formula & space group & theory & result \\
\hline
AuAlTe₂ & I-42d, No. 122 & SOGGA & cell volume (16 atoms) 466.0 Å³; volume per atom 29.13 Å³ \\
Rh₃Pd₅ & I-4m2, No. 119 & DFT-PBEsol & unit cell volume 227.0 Å³; number of atoms in the cell 16 \\